tetragonal F1 Na5 O16 Pr4 Si4 (I-4), Si vacancy defect (VSi)
functional: r2SCAN with HSE06 band edges
number of unpaired electrons in the -4 charge state: 0.00

orthorhombic Ga2 In1 N3 (Cmc21), interstitial Ga (Ga(i))
functional: r2SCAN with HSE06 band edges
number of unpaired electrons in the +3 charge state: 0.00
number of unpaired electrons in the +2 charge state: 1
number of unpaired electrons in the +1 charge state: 0.00

monoclinic B1 S3 Tl3 (P21/m), S-site N (NS), Wyckoff position 2e at (0.33, 0.25, 0.57)
functional: r2SCAN with HSE06 band edges
number of unpaired electrons in the +1 charge state: 0.00
number of unpaired electrons in the 0 charge state: 1
number of unpaired electrons in the -1 charge state: 0.00

orthorhombic Na2 O9 P2 U1 (Pna21), O-site N (NO), crystallographic site 4a located at 0.04, 0.53, 0.78
functional: r2SCAN with HSE06 band edges
number of unpaired electrons in the +1 charge state: 0.00
number of unpaired electrons in the 0 charge state: 1
number of unpaired electrons in the -1 charge state: 0.00

monoclinic Al7 N8 Sc1 (Cm), Al-site Mg (MgAl), crystallographic site 2a located at 0.51, 0, 0.01
functional: r2SCAN with HSE06 band edges
remark: further charges may be stable
number of unpaired electrons in the 0 charge state: 1
number of unpaired electrons in the -1 charge state: 0.00

tetragonal Al1 P1 S4 (P-42c), S vacancy defect (VS)
functional: r2SCAN+rVV10 with HSE06 band edges
number of unpaired electrons in the +1 charge state: 1
number of unpaired electrons in the 0 charge state: 0.00
number of unpaired electrons in the -2 charge state: 0.00

Hf3ZrO8 (P1), Zr vacancy
functional: r2SCAN with HSE06 band edges
number of unpaired electrons in the +2 charge state: 0.00
number of unpaired electrons in the +1 charge state: 1
number of unpaired electrons in the 0 charge state: 0.00
number of unpaired electrons in the -1 charge state: 1
number of unpaired electrons in the -2 charge state: 0.00
number of unpaired electrons in the -3 charge state: 1

tetragonal Be1 Hg1 S2 (I-42d), Hg-site La (LaHg)
functional: r2SCAN with HSE06 band edges
remark: further charges may be stable
number of unpaired electrons in the +1 charge state: 0.00
number of unpaired electrons in the 0 charge state: 1